Simulation summary

formula	space group	functional	states at the Fermi level [per eV per atom]
CaGaMg	Pnma, #62	DFT (r2SCAN)	0.64
BiCu$_{3}$S$_{4}$	Pmn2$_{1}$, #31	DFT (r2SCAN)	0.78
Al$_{2}$ScY	P4/mmm, #123	DFT (r2SCAN)	0.39
Pd$_{6}$ScTa	P4/mmm, #123	DFT (r2SCAN)	0.24
CrIr5	Cmmm	DFT (r2SCAN)	0.75
Ni$_{4}$Sc	C2/m, #12	DFT (r2SCAN)	0.80
As$_{2}$Hf$_{6}$S	C2/m, #12	DFT (r2SCAN)	0.63
BaAuInSn2	I4mm	DFT (r2SCAN)	0.35
Mn$_{4}$Ni$_{15}$Ta	P4/mmm, #123	DFT (r2SCAN)	0.46
MgMn$_{2}$Pd$_{5}$	I4/mmm, #139	DFT (r2SCAN)	0.26
AuCuGa$_{4}$	P4/mmm, #123	DFT (r2SCAN)	0.29
Si$_{5}$Y$_{6}$	Ibam, #72	DFT (r2SCAN)	0.49